Simulation summary

1. Y2Ni2Hg (Cmmm): r2SCAN meta-GGA fraction of the positive contribution to thermal expansion canceled by modes with negative Grüneisen parameters at 300 K (r2SCAN) 0.00 %, direction-averaged CLTE at 300 K (full QHA with r2SCAN) 14.2 ppm/°C
2. AlNi4La2Si3 (P-4m2, tetragonal): r2SCAN meta-GGA fraction of the positive contribution to thermal expansion canceled by modes with negative Grüneisen parameters at 300 K (r2SCAN) 0.00 %, direction-averaged CLTE at 300 K (full QHA with r2SCAN) 11.4 ppm/°C